First-principles data

## La3MgN (Cmmm, orthorhombic)
r²SCAN+rVV10 results
mean Bader basin volume (La): 29.4 Å³
mean Bader basin volume (Mg): 34.5 Å³
mean Bader basin volume (N): 15.1 Å³

## CaRh4Ga8 (I4/mmm, tetragonal)
r²SCAN results
bulk modulus: 135 GPa

## Rb4Mg3SnCl12 (Im-3m)
r²SCAN+rVV10 shifted to the HSE06 gap results
refractive index at long wavelengths: 1.76
electronic permittivity: 3.08
refractive index at 589 nm: 1.79
Abbe number: 28
onset of direct absorption at 1 per μm: 4.78 eV
theoretical onset above band gap: 0.17 eV

## Mg2WAu3 (P4/mmm)
GGA-PBEsol results
energy of formation: -0.2 eV/atom

## C2/m Al2O3(100) on I-42d CuGaTe2(103)
r²SCAN+rVV10 results
work of separation: 0.308 J/m²
shortest distance across: 2.03 Å
interface dipole: -0.341 eV

## ordered Na2ZnGe0.5Si0.5 (Amm2, orthorhombic)
r²SCAN results
plasma frequency: 0.69 eV
rms Fermi velocity: 2.67 ×10⁵ m/s
resistivity times mean free path: 291 ×10⁻¹⁶ Ω m²
lowest plasma frequency: 0.43 eV
highest plasma frequency: 0.91 eV
resistivity times mean free path along best axis: 179 ×10⁻¹⁶ Ω m²

## Zr3TaSe8, neutral selenium vacancy (V_Se) (site 3 of 4) in a sheet, pure-element reservoirs, 36-atom supercell
PET-OMat-S (machine-learned potential) results
defect formation energy: 2.4 eV

## Sc2WO6 (P42/mnm), C on O's site, site 8j at 0.31 0.31 0.35
r²SCAN with HSE06 band edges results
remark: further charges may be stable
transition level above valence band (+4/+3): 2.35 eV
transition level below conduction band (+4/+3): 1.58 eV

## SrYCuS3 (Pnma, orthorhombic), T/K = 600
r²SCAN results
lattice thermal conductivity: 1.2 W/(m K)
isotopically pure lattice thermal conductivity: 1.2 W/(m K)
lattice thermal conductivity in 100 nm grains: 1.1 W/(m K)
lattice thermal diffusivity: 0.66 mm²/s
isochoric heat capacity: 1.86 MJ/(m³ K)
heat capacity weighted anharmonic linewidth percent of frequency: 4.7

## Mg2SiO4 (I-42d, tetragonal), nitrogen incorporated on the oxygen sublattice (N_O), on 1 of 24 sublattice sites
v2-sregTM results
remark: doubtful
theoretical widest gap near the Fermi level: 2.117 eV
measured: undoped Mg2SiO4 (forsterite, Pnma): band gap 8.4 eV (single crystal)

## Rb2LiGdI6 (Fm-3m, cubic)
r²SCAN+rVV10 results
energy of formation: -1.6 eV/atom

## ordered Nb3Mo0.25W0.75 (I4/mmm, tetragonal), +0.5% (001) biaxial strain
r²SCAN results
strain normal to the (001) plane: -0.536 %

## BaCoTeO5 (C2/c, monoclinic)
r²SCAN+U results
quadrupole coupling size (Co): 40.1 MHz
highest NQR line (Co): 8.58 MHz
field gradient Vzz (Te): 15.9 ×10²¹ V/m²
field gradient's asymmetry (Te): 0.19

## TiRu5 (Cmmm, orthorhombic)
HSE results
lowest optical phonon at the zone centre (negative if imaginary): 92.78 cm⁻¹

## C15H12ClN3O5 (P21)
HSE results
theoretical least direct gap: 2.38 eV
theoretical band gap with spin-orbit coupling: 2.38 eV

## K4LiRh3O8 (R-3m, rhombohedral)
r²SCAN results
net moment: 0.0 μB/atom

## CrRh3Ga2 (P-3m1)
r²SCAN results
electrons per atom (filled shells, Cr 3d): 4.8
band centre from the Fermi level (filled shells, Cr 3d): -2.16 eV
electrons per atom (filled shells, Rh 4d): 8.4
band centre from the Fermi level (filled shells, Rh 4d): -3.02 eV
electrons per atom (filled shells, Ga 4s): 1.1
band centre from the Fermi level (filled shells, Ga 4s): -7.70 eV

## C11H11ClFeSi (Cc)
r²SCAN+rVV10 results
electrons per atom (filled shells, Cl 3p): 5.4
band centre from the valence band top (filled shells, Cl 3p): -3.89 eV

## Co3ZnC (Pm-3m, cubic)
r²SCAN results
remark: metallic, and in good metals electrons carry most of the heat
Debye temperature: 515 K
minimum lattice thermal conductivity: 1.5 W/(m K)

## Hf3Ru2 (P4/mmm, tetragonal)
r²SCAN results
energy of formation: -0.7 eV/atom

## Ag5S2F (Cm, monoclinic)
r²SCAN results
elastic constant (C46): -2.7 GPa

## Sr2Cu9Al (Cmmm, orthorhombic)
r²SCAN results
mean Bader charge (Sr): 1.33 e
mean Bader charge (Cu): -0.41 e
mean Bader charge (Al): 1.07 e

## Ca4LuO(BO3)3 (Cm, monoclinic)
r²SCAN results
bulk modulus: 112 GPa

## Sc3Zr (Imm2, orthorhombic)
r²SCAN results
absorption of a small sphere in water (400 to 700 nm): 15 μm²/μm³
absorption of a small sphere in water (700 to 1350 nm): 5.5 μm²/μm³

## α-Al2O3 (R-3c, rhombohedral), native aluminum interstitial (Al_i)
r²SCAN with HSE06 band edges results
remark: further charges may be stable
transition level above valence band (+3/+1): 6.71 eV
transition level below conduction band (+3/+1): 1.39 eV

## tetragonal Sn(100) deposited on cubic Yb(111)
r²SCAN+rVV10 results
work of separation: 1.96 J/m²
shortest distance across: 3.04 Å

## ordered In0.75Ga0.25Bi (P-43m, cubic), germanium incorporated on the gallium sublattice (Ge_Ga), on 1 of 4 sublattice sites
HSE results
density of states within about 0.4 eV of the Fermi level: 0.375 states/eV per atom

## PtAu6Zn10 (P-31m, trigonal)
r²SCAN results
states at the Fermi level: 0.24 per eV per atom

## melt-quenched amorphous Ta0.56Nb0.44O2.5
r²SCAN with HSE06's shift results
remark: a learned potential made the glass
theoretical Tauc gap: 4.416 eV
refractive index at 633 nm: 2.106

## MgW5Se8 (F-43m, cubic)
GGA-PBEsol results
energy of formation: 0.0 eV/atom

## CaAg2Ge2 (I4/mmm, tetragonal)
r²SCAN results
plasma energy (a): 4.9 eV
plasma energy (c): 6.2 eV

## SrVO3 (I4/mcm, tetragonal)
r²SCAN+U results
Neel temperature: 124 K
mean field temperature: 171 K
Curie Weiss temperature: 40 K
magnon bandwidth: 143 meV
fastest magnon speed: 26 km/s
slowest magnon speed: 20 km/s